Simulation summary

Sn5Rh3La2 in Ibam; r²SCAN; bulk modulus (K): 101 GPa
V2Au in C2/m, +0.5% biaxial strain in the (100) plane; r²SCAN; maximum distance from V to its first-shell neighbors: 3.187 Å; out-of-plane strain normal to (100): -0.548 %
TiMgB4 in P6/mmm; isotropic Eliashberg theory in r2SCAN; superconducting critical temperature T_c (isotropic Migdal–Eliashberg, r2SCAN): 0.3 K
Pt2Mg4Y in P4_2/mnm; r²SCAN; Fermi-level density of states g(E_F) in the presence of SOC: 0.48 per eV per atom; spin-orbit-corrected cohesive energy E_coh: 3.73 eV atom⁻¹